Simulation summary

[r2SCAN+rVV10] AlGaMgSe3Te in P1, #1: theoretical energy gap = 2.43 eV
[r2SCAN meta-GGA] CaO3 in Aea2, #41: Ca a-axis RMS displacement at 298 K = 0.106 angstrom, b-axis RMS displacement of Ca at 298 K = 0.097 angstrom, 298 K rms displacement ⟨u_c²⟩^(1/2) of calcium atoms = 0.093 angstrom, O a-axis RMS displacement at 298 K = 0.123 angstrom, b-axis RMS displacement of O at 298 K = 0.107 angstrom, 298 K rms displacement ⟨u_c²⟩^(1/2) of oxygen atoms = 0.104 angstrom
[r2SCAN+rVV10 with HSE06 band edges] AgAsGa2Se2 in I-4m2, #119, H in an interstitial position (H_i), in the growth limit that most favours this defect (remark: further charges may be stable): formation energy for EF in the middle of the band gap = 1.49 eV
[r2SCAN+U] Cl6InPuSn in P42nm, #102: unsigned on-site spin magnetic moment (Pu, w/ SOC) = 4.56 Bohr magnetons, net spin magnetic moment including spin–orbit interaction = 4.85 μB per formula unit
[r2SCAN+DMFT at 600 K with a fixed double counting] Mn2Co3Al in P-3m1, double counting: fixed, bands: r2scan, kelvin: 600: percentage of magnetic-ion-derived states at the poorer edge of the DMFT gap Eg, reported as 0 if Eg is zero or set by a wide band = 0.00 %
[r2SCAN meta-GGA] Ni7Pt3 in C2/m, #12: elastic modulus c46 = 4.0 GPa
[r2SCAN meta-GGA] CCr5Ge3 in P63/mcm, #193: elastic modulus c11 = 189 GPa, elastic modulus c12 = 20.6 GPa, elastic modulus c13 = 14.0 GPa, elastic modulus c33 = 158 GPa, elastic modulus c44 = 60.2 GPa
[r2SCAN+U] O11Si4V2 in P-1, #2: phonon free energy at 50 K = 95 meV/atom, phonon free energy at 100 K = 94 meV/atom, phonon free energy at 200 K = 88 meV/atom, phonon free energy at 298 K = 76 meV/atom, phonon free energy at 600 K = 9 meV/atom, phonon free energy at 1000 K = -131 meV/atom
[r2SCAN meta-GGA] TaMo2N4 in P63/mmc: D_calc = 9.09 g cm⁻³, cohesive energy Ec = 5.98 eV/atom, electronic DOS g(EF) = 0.409 per eV per atom
[r2SCAN with HSE06 band edges] CuPdS3Sb in P212121, #19, vacancy on the Pd sublattice (V_Pd), in the growth limit that most favours this defect: formation energy for EF in the middle of the band gap = 1.05 eV
[r2SCAN meta-GGA] InGa2Sn2 in P4/mbm: unscreened Drude ħω_p = 8.24 eV, smallest principal Drude plasma energy ħω_p = 7.14 eV, ħω of the lowest plasmon = 12.73 eV, plasmonic quality factor −ε1/ε2 at 633 nm = 1.7, solar absorptance of an opaque sample = 13 %, T_lum (film thickness 10 nm) = 10 %
[r2SCAN meta-GGA] AgAu4In in C2/m: Ag 4d orbital occupancy per atom = 9.8, normalized first moment of the occupied Ag 4d projected density of states about EF = -4.81 eV, Au 5d orbital occupancy per atom = 9.7, normalized first moment of the occupied Au 5d projected density of states about EF = -4.56 eV, In 5s orbital occupancy per atom = 1.3, normalized first moment of the occupied In 5s projected density of states about EF = -6.28 eV
[N12] Ga2Ni2Sr in I4/mmm, #139, (1 0 1)-oriented surface, 11.5 Å thick layer: electronic density of states near the Fermi level (within about 0.2 eV) = 0.571 states/eV per atom
[r2SCAN meta-GGA] Ba4CoI2O12 in R-3m, #166: Ba 5p orbital occupancy per atom = 5.9, band center ε_5p − E_VBM of occupied Ba states = -11.09 eV, Co 3d orbital occupancy per atom = 7.2, band center ε_3d − E_VBM of occupied Co states = -2.22 eV, I 5p orbital occupancy per atom = 1.4, band center ε_5p − E_VBM of occupied I states = -6.77 eV
[MACE-MPA-0 (machine-learned potential)] PdTi in P4/mmm, #123, (1 1 0)-oriented surface, 15.8 Å thick layer: E_surf = 1.73 J/m2
[HSE06 hybrid DFT] MoO7TeZn2 in P21, #4, (0 0 1)-oriented surface, top layer Te, then O, from the bulk band edges: surface ionization potential = 7.68 eV
[r2SCAN meta-GGA] Sc3Y2 in R-3m, #166: unscreened Drude ħω_p = 2.64 eV, smallest principal Drude plasma energy ħω_p = 2.54 eV, ħω of the lowest plasmon = 12.37 eV, plasmonic quality factor −ε1/ε2 at 633 nm = 0.13, solar absorptance of an opaque sample = 47 %, T_lum (film thickness 10 nm) = 35 %
[r2SCAN+rVV10] AsCaLaSe in R3m, #160, absolute temperature 300 K: frequency below which phonons contribute 50% of κL in 100 nm grains = 75 cm^-1, frequency below which phonons contribute 90% of κL in 100 nm grains = 145 cm^-1
[r2SCAN meta-GGA] Ti4GaC3 in P63/mmc: formation energy from the elements = -0.94 eV/atom
[r2SCAN+rVV10] CaFS2Sn in P4/nmm, #129 (remark: without LO-TO splitting): highest phonon wavenumber at q = 0 (without LO–TO splitting) = 415 cm^-1
[r2SCAN meta-GGA] O7SbY3 in Cmcm, #63: modulus of rigidity = 96 GPa, modulus of elasticity in tension = 242 GPa
[r2SCAN+rVV10] MnSe3V in P21/m, #11, under biaxial strain of +2.25% in the (001) plane, other dimensions fixed: magnetization M = 0.00 μB per atom
[r2SCAN meta-GGA] Pt4W in I4/m, #87: D_calc = 21.04 g cm⁻³, ΔE vs. competing phases = -12 meV/atom, cohesive energy Ec = 6.41 eV/atom, electronic DOS g(EF) = 0.82 per eV per atom
[r2SCAN+rVV10] Bi2Se5Sr2 in P-3m1, #164: E above hull = 36 meV/atom, cohesive energy Ec = 3.77 eV/atom, D_calc = 6.15 g cm⁻³, formation energy with SOC = -1.215 eV/atom
[r2SCAN meta-GGA] Au2BaMgSn in I-4m2, #119 (remark: metallic, and in good metals electrons carry most of the heat): bulk modulus divided by modulus of rigidity = 2.85, longitudinal wave speed cL = 3.20 km/s, shear-wave speed cs = 1.56 km/s, average speed of sound = 1.76 km/s, T_Debye = 177 K, amorphous limit of the lattice thermal conductivity = 0.41 W m⁻¹ K⁻¹
[r2SCAN meta-GGA] Ge3Rh3Ta in P1, #1: formation energy from the elements = -0.51 eV/atom
[r2SCAN+rVV10] BaBiIn2 in P4/mmm, #123: reflectivity at 450 nm = 67 %, reflectivity at 550 nm = 67 %, reflectivity at 633 nm = 69 %, reflectivity at 650 nm = 69 %
[r2SCAN meta-GGA] LuMgZn in P-62m, #189: lowest Γ-point phonon frequency excluding acoustic modes (imaginary reported as negative) = 73.84 cm^-1
[r2SCAN with HSE06 band edges] CoAl/GaSb(001) contact (remark: this method failed a lab check: a barrier's change between two contacts on one III–V crystal; this method failed a lab check: a barrier's change between two nitrides or other such compounds on Si or Ge): Ec − EF at the interface = 0.342 eV, EF − Ev at the interface = 0.196 eV
[r2SCAN meta-GGA] Ca3Ru2O7 in P2/c: theoretical Eg (insulating spin channel) = 1.55 eV
[r2SCAN meta-GGA] Ni2PbTm6 in Immm, #71: imaginary part of the interband dielectric function averaged over 800–2500 nm = 37.5, ⟨σ_abs⟩/V over the 700–1350 nm band for a small sphere in H₂O = 5.5 μm² per μm³, ⟨σ_abs⟩/V over the 400–700 nm band for a small sphere in H₂O = 16.6 μm² per μm³
[PET-OMat-S (machine-learned potential)] MnAu9Co2 in P4/mmm: formation energy from the elements = 0.12 eV/atom